Computed values

Cs2Ag2TiS4 (P42/mcm) by r2SCAN+rVV10 => mean atoms-in-molecules (AIM) charge on Cs 0.81 e, mean atoms-in-molecules (AIM) charge on Ag 0.33 e, mean atoms-in-molecules (AIM) charge on Ti 1.74 e, mean atoms-in-molecules (AIM) charge on S -1.01 e
Sr₂VO₇P (Cm, monoclinic) by DFT-r2SCAN => mean atoms-in-molecules (AIM) charge on Sr 1.69 e, mean atoms-in-molecules (AIM) charge on V 2.28 e, mean atoms-in-molecules (AIM) charge on P 3.87 e, mean atoms-in-molecules (AIM) charge on O -1.36 e
GaAgTeS (Cc, monoclinic) by r2SCAN+rVV10 => mean atoms-in-molecules (AIM) charge on Ag 0.31 e, mean atoms-in-molecules (AIM) charge on Ga 1.02 e, mean atoms-in-molecules (AIM) charge on Te -0.46 e, mean atoms-in-molecules (AIM) charge on S -0.87 e
Ho₃PrS₆ (P2₁/m, monoclinic) by DFT-r2SCAN => mean atoms-in-molecules (AIM) charge on Pr 1.98 e, mean atoms-in-molecules (AIM) charge on Ho 1.98 e, mean atoms-in-molecules (AIM) charge on S -1.32 e
TiAl3-type Pd3In (I4/mmm) by DFT-r2SCAN => mean atoms-in-molecules (AIM) charge on Pd -0.27 e, mean atoms-in-molecules (AIM) charge on In 0.82 e
Ga₄Ru₅Zr (P4/mmm, tetragonal) by DFT-r2SCAN => mean atoms-in-molecules (AIM) charge on Zr 1.55 e, mean atoms-in-molecules (AIM) charge on Ru -0.71 e, mean atoms-in-molecules (AIM) charge on Ga 0.51 e
Zn₆Ca₂Sr (P6/mmm, hexagonal) by DFT-r2SCAN => mean atoms-in-molecules (AIM) charge on Sr 1.32 e, mean atoms-in-molecules (AIM) charge on Ca 1.39 e, mean atoms-in-molecules (AIM) charge on Zn -0.68 e
Cr₄GaCuS₈ (F4̄3m, cubic) by DFT-r2SCAN => mean atoms-in-molecules (AIM) charge on Cu 0.59 e, mean atoms-in-molecules (AIM) charge on Ga 1.34 e, mean atoms-in-molecules (AIM) charge on Cr 1.41 e, mean atoms-in-molecules (AIM) charge on S -0.95 e